DFT results

CaZnGe$_2$O$_6$ (No. 15) by r²SCAN => C46 5.7 GPa
ZrCrGe$_2$ (No. 55) by r²SCAN => C11 214 GPa, C12 32.6 GPa, C13 65.0 GPa, C22 202 GPa, C23 74.4 GPa, C33 256 GPa
Li2B3O4F3 (P212121) by r²SCAN => C44 32.9 GPa, C55 15.0 GPa, C66 9.2 GPa
CuZn2GaTe4 (I-42m) by r2SCAN+rVV10 and r2SCAN => C11 77.7 GPa, C12 43.7 GPa, C13 43.7 GPa, C33 77.7 GPa, C44 35.8 GPa, C66 36.1 GPa
CaAu$_8$Zn$_2$ (No. 12) by r²SCAN => C46 8.1 GPa
Ta2NbMn9 (P1) by r²SCAN => C11 248 GPa, C12 31.0 GPa, C13 27.5 GPa, C22 232 GPa, C23 36.0 GPa, C33 236 GPa
V3O4F2 (Pmn21) by r2SCAN+U => C44 168 GPa, C55 93.0 GPa, C66 87.0 GPa
SrAu$_2$Zn$_3$ (No. 191) by r²SCAN => C11 113 GPa, C12 49.7 GPa, C13 67.0 GPa, C33 157 GPa, C44 28.5 GPa
Ag$_2$Al$_2$TeSe$_3$ (No. 5) by r2SCAN+rVV10 and r2SCAN => C11 75.6 GPa, C12 48.7 GPa, C13 45.5 GPa, C22 73.5 GPa, C23 51.7 GPa, C33 82.1 GPa
La$_2$Pt$_6$Ga (No. 12) by r²SCAN => C11 236 GPa, C12 117 GPa, C13 112 GPa, C22 249 GPa, C23 118 GPa, C33 214 GPa
Cs$_3$PSe$_4$ (No. 62) by r2SCAN+rVV10 => C11 25.1 GPa, C12 12.4 GPa, C13 12.3 GPa, C22 24.1 GPa, C23 12.2 GPa, C33 28.1 GPa
Sr$_2$ZnAsN (No. 11) by r²SCAN => C46 3.8 GPa
Mg4In2Sn3 (P-1) by r²SCAN => C11 63.3 GPa, C12 37.3 GPa, C13 42.8 GPa, C22 69.7 GPa, C23 39.8 GPa, C33 59.7 GPa
CaGe$_3$Se$_4$ (No. 6) by r2SCAN+rVV10 => C46 1.0 GPa
Y$_2$Cu(SO$_4$)$_2$(TeO$_3$)$_2$ (No. 2) by r²SCAN => C45 6.4 GPa, C46 -3.5 GPa, C56 2.1 GPa
CrW$_3$O$_{12}$ (No. 1) by r²SCAN => C45 0.7 GPa, C46 0.9 GPa, C56 -3.5 GPa
PbSnTe2 (P4/mmm) by r2SCAN+rVV10 => C11 83.3 GPa, C12 49.8 GPa, C13 3.5 GPa, C33 130 GPa, C44 16.6 GPa, C66 63.1 GPa
KCuThS$_3$ (No. 63) by r²SCAN => C44 3.3 GPa, C55 30.4 GPa, C66 18.2 GPa
Mg$_7$Pd$_2$Ga$_2$ (No. 12) by r²SCAN => C44 42.4 GPa, C55 32.7 GPa, C66 47.2 GPa, C15 -5.4 GPa, C25 11.9 GPa, C35 0.8 GPa
Sc$_3$SbTe$_2$ (No. 15) by r2SCAN+rVV10 => C46 22.1 GPa
BaCuP$_2$O$_7$ (No. 2) by r²SCAN => C24 4.1 GPa, C25 7.0 GPa, C26 -2.1 GPa, C34 -4.5 GPa, C35 -2.0 GPa, C36 3.4 GPa
La$_2$Ag$_3$Ga (No. 25) by r²SCAN => C11 55.1 GPa, C12 47.5 GPa, C13 46.0 GPa, C22 121 GPa, C23 64.5 GPa, C33 116 GPa
C$_{12}$H$_{16}$FNO$_4$ (No. 2) by r2SCAN+rVV10 => C11 21.1 GPa, C12 11.3 GPa, C13 12.5 GPa, C22 20.3 GPa, C23 9.4 GPa, C33 25.8 GPa
Sc2ZrGa2 (P4/mbm) by r²SCAN => C11 171 GPa, C12 50.7 GPa, C13 66.9 GPa, C33 105 GPa, C44 69.7 GPa, C66 61.5 GPa